{"formula": "ErMn2Ge2 (ThCr2Si2 type, I4/mmm, Z = 2, powder, X-ray diffraction)", "source": "experimental", "cell volume V": "170.4 Å³, or 17.04 Å³ per atom"}